We ran r2SCAN on LaTeF (P-6m2, hexagonal) and found that its electron mass m* in the basal (ab) plane is 0.35 m_e and its me*[001] is 0.31 m_e.
We ran r2SCAN on RuScSr2O6 (C2/m, monoclinic) and found that its me* (⊥ bc) is 0.52 m_e, its me*[001] is 1.0 m_e and its b-axis electron effective mass is 1.0 m_e.
When Li2AgGeF8 (Cmmm) is calculated with r2SCAN, the effective electron mass in the a direction is 12 m_e and the me*[001] is 34 m_e.
We ran r2SCAN on In8Ba8O19 (Cm, monoclinic) and found that its b-axis electron effective mass is 0.38 m_e, its electron effective mass at 9° from [10−1] is 0.67 m_e and its electron effective mass at 8° from [101] is 0.74 m_e.
We ran r2SCAN+U on Bi2Fe2Al2O9 (Pbam) and found that its me*[001] is 34 m_e, its b-axis electron effective mass is 36 m_e and its effective electron mass in the a direction is 38 m_e.
When Cu2DyGdO2Se2 (P4mm, tetragonal) is calculated with r2SCAN, the electron mass m* in the basal (ab) plane is 0.25 m_e and the me*[001] is 0.42 m_e.
We ran r2SCAN+U on MoLaCa2O6 (P21/c, monoclinic) and found that its b-axis electron effective mass is 0.96 m_e, its effective electron mass in the a direction is 0.98 m_e and its electron effective mass perpendicular to the ab plane is 4.0 m_e.
We ran r2SCAN+U on Co6OF11 (P1, triclinic) and found that its electron effective mass along [1−10] is 13 m_e.
When Na3EuP2O8 (C2/m, monoclinic) is calculated with r2SCAN, the effective electron mass in the a direction is 13 m_e and the b-axis electron effective mass is 30 m_e.
When MnY3O7 (C2221, orthorhombic) is calculated with r2SCAN+U, the effective electron mass in the a direction is 1.2 m_e, the b-axis electron effective mass is 2.0 m_e and the me*[001] is 3.5 m_e.
When C4H8Cl3MnN (Cmc21, orthorhombic) is calculated with r2SCAN+rVV10, the effective electron mass in the a direction is 6.9 m_e.
We ran r2SCAN on RbAgBiF5 (C2/c) and found that its b-axis electron effective mass is 0.87 m_e, its me* at 11° from the ab-plane normal is 0.92 m_e and its conduction-band effective mass at 11° from the a axis is 1.3 m_e.
When Mo2TmRbO8 (C2/c, monoclinic) is calculated with r2SCAN, the electron effective mass at 2° from [10−1] is 3.0 m_e, the electron effective mass at 21° from [101] is 4.3 m_e and the b-axis electron effective mass is 11 m_e.
We ran r2SCAN+U on SrCdMn2F8 (Cmmm) and found that its effective electron mass in the a direction is 0.57 m_e, its me*[001] is 0.57 m_e and its b-axis electron effective mass is 0.58 m_e.
We ran r2SCAN on 24R-SiC (R3m, rhombohedral) and found that its electron mass m* in the basal (ab) plane is 0.33 m_e and its me*[001] is 45 m_e. In the lab, SiC (4H, P63mc) shows an electron mass of 0.33 m_e (along c, 300 K). In the lab, SiC (6H, P63mc) shows an electron mass of 0.43 m_e (in the basal plane).
When NaZnO3H3 (P42bc, tetragonal) is calculated with r2SCAN, the electron mass m* in the basal (ab) plane is 0.45 m_e and the me*[001] is 0.46 m_e.
When KTl2ScCl6 (R-3) is calculated with r2SCAN+rVV10, the electron mass m* in the basal (ab) plane is 4.8 m_e and the me*[001] is 3.5 m_e.
We ran r2SCAN on Pt4SeS3 (P-4m2) and found that its electron mass m* in the basal (ab) plane is 1.0 m_e and its me*[001] is 0.86 m_e.
We ran r2SCAN on TaCr3Cu2S8 (Pmna, orthorhombic) and found that its effective electron mass in the a direction is 0.35 m_e, its me*[001] is 0.63 m_e and its b-axis electron effective mass is 3.3 m_e.
When C6H5N3O (P21/c, monoclinic) is calculated with r2SCAN+rVV10, the conduction-band effective mass at 8° from the a axis is 1.1 m_e, the me* at 8° from the ab-plane normal is 4.7 m_e and the b-axis electron effective mass is 8.6 m_e.
When SnBa3P4 (Pnma, orthorhombic) is calculated with r2SCAN+rVV10, the b-axis electron effective mass is 0.32 m_e, the effective electron mass in the a direction is 0.76 m_e and the me*[001] is 3.8 m_e.
We ran r2SCAN on GaAgOS (P21/c, monoclinic) and found that its effective electron mass in the a direction is 0.23 m_e, its b-axis electron effective mass is 0.38 m_e and its electron effective mass perpendicular to the ab plane is 0.43 m_e.
When Cs2GeSe3 (C2/m, monoclinic) is calculated with r2SCAN+rVV10, the electron effective mass at 21° from [101] is 1.3 m_e, the b-axis electron effective mass is 1.9 m_e and the electron effective mass along [10−1] is 3.5 m_e.
We ran r2SCAN+U+rVV10 on FeCo5O12 (C2/m, monoclinic) and found that its b-axis electron effective mass is 1.8 m_e, its conduction-band effective mass at 8° from the a axis is 2.0 m_e and its me* at 8° from the ab-plane normal is 9.2 m_e.